DFT results

Task: estimate the DFT (r2SCAN) result for IrPd2Al3 in P4/mmm.
Answer: worst-axis resistivity scaling figure of merit ρ_0 × λ 14.6 ×10⁻¹⁶ Ω m²

Q: What does PBEsol+DMFT at 600 K with a fixed double counting give for Sc3Co3InGe2 in P-62m (double counting: fixed, kelvin: 600)?
A: The magnetic-ion contribution to the states at the poorer edge of the DMFT gap (0 if there is no gap or a wide band sets it) is 0.00 %.

Q: What does HSE06 + SOC give for hole transport in TaMoN in P4/nmm?
A: The largest ratio of power factor to scattering time at room temperature is 0.30 ×10¹⁰ W/(m K² s), the largest ratio of power factor to scattering time at 600 K is 2.0 ×10¹⁰ W/(m K² s) and the largest ratio of power factor to scattering time at 900 K is 4.9 ×10¹⁰ W/(m K² s).

Q: What does DFT (r2SCAN) give for LaPd5 in P6/mmm?
A: The ε″ (interband, 3 eV) is 13 and the ε″ (interband, 5 eV) is 7.3.